Calculated properties

Task: estimate the r2SCAN meta-GGA result for CaAgCdSi2 in I-4m2.
Answer: lowest optical phonon frequency at Γ (imaginary shown as negative) 82.27 cm-1

Q: What does SevenNet-0 (machine-learned potential) give for Zr2N2Se in P6_3/mmc, No. 194 (at 8 GPa)?
A: The lowest optical phonon frequency at Γ (imaginary shown as negative) is 60.56 cm-1.

Task: estimate the GGA-PBEsol result for intermetallic SrAg4Zn in P-6m2, No. 187.
Answer: lowest optical phonon frequency at Γ (imaginary shown as negative) 55.45 cm-1

Task: estimate the PET-OMat-S (machine-learned potential) result for In2Al2NSb3 in Pmm2, No. 25.
Answer: lowest optical phonon frequency at Γ (imaginary shown as negative) 25.57 cm-1